DFT results

Task: estimate the r2SCAN+rVV10 result for a (20-1)-oriented surface of Sc5Te8 (space group C2/m).
Answer: work function 4.55 eV

Task: estimate the r2SCAN+SOC result for a (001)-oriented surface of TaV5W6 (space group Immm) (6.5 Å thick).
Answer: work function 4.89 eV